Simulation summary

Within DFT (r2SCAN), NaCa2MgPd2Cd4 (space group P4/mbm) is found to have a ΔE$_{f}$ of -0.4 eV per atom.
Ag$_{2}$PdSn (space group F$\bar{4}$3m, cubic) was studied in optB88-vdW (remark: doubtful: it includes the strain energy of another functional's geometry), where its ΔE$_{f}$ equals -0.1 eV per atom.
Within r²SCAN+rVV10, LaBiNi$_{2}$O$_{6}$ (space group C2/m, monoclinic) is found to have a ΔE$_{f}$ of -1.7 eV per atom.
ZrVS$_{4}$ (space group Pc, monoclinic) (FM) was studied in DFT (PBEsol), where its ΔE$_{f}$ equals -1.1 eV per atom.
Within r²SCAN+rVV10, CsAu$_{3}$Te$_{2}$ (space group P$\bar{3}$m1, trigonal) is found to have a ΔE$_{f}$ of -0.4 eV per atom.
Within DFT (r2SCAN), RbLiFe2O4 (space group P-62c) is found to have a ΔE$_{f}$ of -1.8 eV per atom.
ThCu2Ge2 (space group I4/mmm) was studied in DFT (r2SCAN), where its ΔE$_{f}$ equals -0.5 eV per atom.
BiHgO$_{3}$ (space group R3, rhombohedral) was studied in r²SCAN+D4, where its ΔE$_{f}$ equals -0.8 eV per atom.
Within r²SCAN+rVV10, LiPO$_{3}$ (space group Ama2, orthorhombic) is found to have a ΔE$_{f}$ of -2.5 eV per atom. In the lab, LiPO3 (monoclinic, P2/c) shows a formation enthalpy of -1254.8 kJ/mol (298 K).
Within DFT (PBEsol), B2 RuSi is found to have a ΔE$_{f}$ of -0.7 eV per atom. Experimentally, RuSi (phase not stated) has a formation enthalpy of -0.43581 eV/atom.
GdIr$_{4}$B$_{4}$ (space group P4$_{2}$/n, tetragonal) was studied in DFT (r2SCAN), where its ΔE$_{f}$ equals -0.6 eV per atom.
Within r²SCAN+rVV10, GdOBr (space group P4/nmm) is found to have a ΔE$_{f}$ of -3.2 eV per atom.
Within DFT (r2SCAN), GeSnO$_{4}$ (space group P$\bar{4}$m2, tetragonal) (remark: doubtful: it includes the strain energy of another functional's geometry) is found to have a ΔE$_{f}$ of -1.6 eV per atom.
Within DFT (r2SCAN), TiNbMoRh (space group F$\bar{4}$3m, cubic) is found to have a ΔE$_{f}$ of -0.4 eV per atom.
Li$_{2}$SrNi$_{2}$Si$_{2}$ (space group R$\bar{3}$m, rhombohedral) was studied in DFT (r2SCAN), where its ΔE$_{f}$ equals -0.3 eV per atom.
Within PET-OMAD-S (machine-learned potential), ZrSnS$_{4}$ (space group I$\bar{4}$, tetragonal) is found to have a ΔE$_{f}$ of -0.7 eV per atom.
Within r²SCAN+D4, Hg$_{3}$AsSe$_{4}$Br (space group P6$_{3}$mc, hexagonal) is found to have a ΔE$_{f}$ of -0.3 eV per atom.
Li3PSe4 (space group I-42m) was studied in PET-OMAD-S (machine-learned potential), where its ΔE$_{f}$ equals -0.7 eV per atom.
Within r²SCAN+rVV10, MnNbO$_{4}$ (space group I4$_{1}$md, tetragonal) is found to have a ΔE$_{f}$ of -2.6 eV per atom.
Within DFT (r2SCAN), Ni$_{3}$Si$_{5}$P (space group P3m1, trigonal) is found to have a ΔE$_{f}$ of -0.3 eV per atom.
Within r²SCAN+rVV10, TlYTe$_{2}$ (space group R$\bar{3}$m, rhombohedral) is found to have a ΔE$_{f}$ of -1.2 eV per atom.
NaTi$_{2}$O$_{4}$ (space group P2/m, monoclinic) was studied in r²SCAN+U, where its ΔE$_{f}$ equals -3.0 eV per atom.
SnCd$_{2}$SeTe$_{2}$ (space group P3m1, trigonal) was studied in PET-OMat-S (machine-learned potential) (remark: doubtful: it includes the strain energy of another functional's geometry), where its ΔE$_{f}$ equals -0.3 eV per atom.
KSrFeH$_{7}$ (space group P$\bar{4}$, tetragonal) (NM calculation) was studied in DFT (r2SCAN), where its ΔE$_{f}$ equals -0.3 eV per atom.
Within DFT (r2SCAN), YAg$_{3}$ (space group I4/mmm, tetragonal) is found to have a ΔE$_{f}$ of -0.2 eV per atom.
YAg$_{2}$Cd (space group Fm$\bar{3}$m, cubic) was studied in DFT (r2SCAN), where its ΔE$_{f}$ equals -0.3 eV per atom.
Within r²SCAN+rVV10, wurtzite-stannite Cu$_{2}$ZnSiSe$_{4}$ is found to have a ΔE$_{f}$ of -0.5 eV per atom.
2H-ZnSe was studied in PET-OMat-S (machine-learned potential), where its ΔE$_{f}$ equals -0.7 eV per atom. As measured, ZnSe (F-43m) has a formation enthalpy of -0.8456 eV/atom.
KNaIn$_{2}$Te$_{4}$ (space group I422, tetragonal) was studied in DFT (r2SCAN), where its ΔE$_{f}$ equals -0.8 eV per atom.
Within DFT (PBE), β-AgMgSb (space group P4/nmm) is found to have a ΔE$_{f}$ of -0.1 eV per atom.
Within DFT (r2SCAN), PbHgMo$_{2}$S$_{4}$ (space group P$\bar{3}$m1, trigonal) is found to have a ΔE$_{f}$ of -0.7 eV per atom.
Within HSE06+D3, SrBiTe$_{2}$Br (space group P3m1, trigonal) is found to have a ΔE$_{f}$ of -1.2 eV per atom.